Calculated properties

Crystal & Space group & Case & Method & Remark & Result \\
\hline
tetragonal Rb₂MnCl₂F₂ & I4/mmm & - & HSE06 & - & calculated band gap 5.62 eV \\
rhombohedral ScAlN₂ & R3̄m & uniaxial [112̄0] strain of -2.4% & HSE06 & - & calculated band gap 1.86 eV \\
rhombohedral Rb₃Na₃CdBr₈ & R3̄m & - & r²SCAN+rVV10 & - & distance to the next valence band 0.00 eV \\
orthorhombic BaLa₂Cr₂TiO₉ & Cmmm & - & r²SCAN+U & - & bulk modulus 191 GPa \\
tetragonal NiAu₄ & I4/mmm & - & LDA (VWN) & - & density of states within about 0.2 eV of the Fermi level 0.491 states/eV per atom \\
C15H13N3O2 & P-1 & - & r²SCAN+rVV10 & - & nearest neighbours (H–N) 1.01 Å; nearest neighbours (C–H) 1.08 Å; nearest neighbours (C–O) 1.21 Å; nearest neighbours (C–N) 1.31 Å; nearest neighbours (C–C) 1.38 Å \\
Ga3AlAs4 & P-4m2 & Si substituting for Ga (site 1 of 2), 16.7% Si & r2SCAN & - & lattice constant a 4.046 Å; lattice constant c 11.13 Å; mean distance from the doped site to its 4 nearest neighbours 2.399 Å; change in volume per atom -0.009 % \\
RhTi2Te4 & C2/m & - & r2SCAN & - & Neel temperature 150 K; mean field temperature 223 K; magnon bandwidth 174 meV; fastest magnon speed 48 km/s \\
Rb4ZnH6 & Cm & - & r2SCAN & - & nearest neighbours (Zn–H) 1.65 Å; nearest neighbours (Rb–H) 2.68 Å \\
LaYAu3 & Cmcm & - & r2SCAN & - & calculated band gap 0.00 eV \\
La2Fe2Ge2N & C2/m & - & r2SCAN & - & bulk modulus 84 GPa \\
cubic Fe₂NbGe & Fm3̄m & - & r2SCAN & - & permittivity at 633 nm (ε1) 7.4; permittivity at 633 nm (ε2) 24 \\
tetragonal AlPTe₄ & P4̄2c & - & r²SCAN+rVV10 & - & electrons per atom (filled shells, Te 5p) 4.2; band centre from the valence band top (filled shells, Te 5p) -2.37 eV \\
tetragonal FeCoGa & I4mm & - & PBEsol & without LO-TO splitting & highest zone-center phonon frequency 279 cm⁻¹ \\
tetragonal Ta₃Nb₄ & I4/mmm & - & HISS+SOC & - & density of states within about 0.2 eV of the Fermi level 1.122 states/eV per atom \\
tetragonal V₇Si(100) slab & I4/mmm & film 6.3 angstroms in thickness & LDA & doubtful: it includes the strain energy of another functional's geometry & surface energy 2.82 J/m² \\